Calculated properties

Calculations on Sr6N3Cl2F [P-3m1] with r²SCAN shifted to the HSE06 gap yield a refractive index at 589 nm (across c) of 2.16 and a refractive index at 589 nm (along c) of 2.17. With r²SCAN+rVV10 shifted to the HSE06 gap, we obtain for C7H8N2O4 [P-1, no. 2] a refractive index at 589 nm (at 14° from b) of 1.59, a refractive index at 589 nm (at 23° from a) of 1.67 and a refractive index at 589 nm (at 34° from c) of 1.88. Calculations on Ca2(PO4)Cl [Pbcm] with r²SCAN shifted to the HSE06 gap yield a refractive index at 589 nm (along a) of 1.71, a refractive index at 589 nm (along b) of 1.70 and a refractive index at 589 nm (along c) of 1.72. Experimentally, Ca2(PO4)Cl (Pbcm) has a refractive index of 1.665 (chlor-spodiosite, at 589 nm, middle principal value) and a refractive index of 1.67 (at 589 nm, greatest principal value). Calculations on Ba4Sn3O10 [I4/mmm, no. 139] with r²SCAN shifted to the HSE06 gap yield a refractive index at 589 nm (across c) of 2.02 and a refractive index at 589 nm (along c) of 2.03.